AgTaO(SeO3)2(310) surface in #63, OSe (out of O2Se) termination above 2 O, a half layer of Ag, Se, 2 O, O (out of O2Se) and Ta2O2, from the bulk band edges; r2SCAN+rVV10; surface IP 5.5 eV
Mo2SeS3 in Pm, sheet, 3 layers; HSE06+D3 (remark: doubtful); surface IP 6.2 eV
BaI2O6(110) surface in #15, 12.3 Å film; vdW-DF-cx; surface IP 6.3 eV
Zn2GaPN4(100) surface in #82, 6.7 Å film; DFT (LDA) (remark: doubtful: the cell's symmetry or starting geometry may have kept it from a lower structure); surface IP 6.4 eV